Calculated properties

* Ba3Fe4CrO12 [C2], transition: Curie: r2SCAN disordered spins, mean field TC^MFA (disordered spins) 1739 K
* HfTiMn4Rh6 [C2/m], transition: Curie: PBE disordered spins, mean field TC^MFA (disordered spins) 351 K
* Co₂PtBe₂ [I4/mmm], transition: Curie: r2SCAN disordered spins TC^MFA (disordered spins) 1497 K